Crystal  Symmetry  Case  Theory  Remark  Result
orthorhombic CaRu2Ga3  #63  (1 1 0) face, thickness t = 18.1 Å  DFT-HSE06  -  density of states within about 0.2 eV of the Fermi energy 0.447 states/eV per atom
amorphous Ti50Cu29B21  -  -  DFT-r2SCAN  a learned potential made the glass; this method failed its lab check  thermal conductivity at 300 K 4.46 W/m·K; thermal conductivity (electronic, 300 K) 3.76 W/m·K; phonon contribution to the thermal conductivity at 300 K 0.70 W/m·K